Simulation summary

PBE0 gives a complex of interstitial N and S incorporated on the O sublattice in monoclinic HfO2 (remark: S_O–N_i(+1) can rearrange into a lower defect; S_O–N_i(-1) can rearrange into a lower defect; S_O–N_i can rearrange into a lower defect; a level of S_O–N_i may be missing) a (+/−) thermodynamic transition level above the valence band edge of 3.46 eV.
r2SCAN+rVV10 shifted to the HSE06 gap gives C9H14Br4 [P-1] a long-wavelength limit of the optical refractive index n_∞ of 1.75, an ε_inf of 3.06, a real refractive index (589 nm) of 1.78, a birefringence Δn at long wavelengths of 0.052, a birefringence at 589 nm of 0.056 and an Abbe coefficient of 42.
r2SCAN with HSE06 band edges gives a Sb-on-In antisite defect in InSbO4 [P21/c] (in the growth that favours it most) (remark: further charges may be stable) a formation energy (charge +2, Fermi level at VBM) of -4.81 eV and a formation energy (charge +1, Fermi level at VBM) of -2.17 eV.
PBEsol gives CuGaTi2O6 [R3] (-2.4% biaxial strain in the (10-10) plane) a V/N of 9.8 Å3/atom.